| Compound | Space group | Theory | Result |
|---|---|---|---|
| HfRhIrSn | F-43m | r²SCAN | unit-cell volume (Z = 4) 271.8 Å³; volume per atom 16.99 Å³ |
| LiSc<sub>2</sub>Al<sub>9</sub> | P4/mmm | PBE | unit-cell volume (Z = 1) 203.9 Å³ |
| δ-TiH2 | Fm-3m | r²SCAN | unit-cell volume (Z = 4) 85.44 Å³ |
| copper zinc germanium sulfide | P1 | HSE06 | unit-cell volume 302.0 Å³; number of atoms in the cell 16 |
| KNa2LaI6 | R3 | r²SCAN | unit-cell volume (hexagonal axes) 1309 Å³; number of formula units Z 3 |
| SrIn2O4 | I4/mmm | r²SCAN+D3(BJ) | unit-cell volume (Z = 2) 191.9 Å³ |
| W<sub>3</sub>TiS<sub>7</sub>Se | P3m1 | rev-vdW-DF2 | unit-cell volume 221.8 Å³; number of atoms in the cell 12 |
| TaNbCo<sub>2</sub>P<sub>2</sub> | Pmn2<sub>1</sub> | r²SCAN | unit-cell volume 150.3 Å³; number of formula units Z 2; volume per atom 12.53 Å³ |
| H<sub>4</sub>PF | P6<sub>3</sub>mc | PBE | unit-cell volume 194.9 Å³; number of formula units Z 2 |
| Ca<sub>2</sub>InGa | Fm-3m | PBEsol | unit-cell volume 408.6 Å³; number of formula units Z 4 |
| HfTi<sub>12</sub>Sn<sub>3</sub>O<sub>32</sub> | C2 | r²SCANh | unit-cell volume (96 atoms) 1014 Å³ |
| Sr<sub>3</sub>Sn<sub>4</sub>Bi | I4/mcm | r²SCAN+rVV10 | unit-cell volume (Z = 4) 1020 Å³ |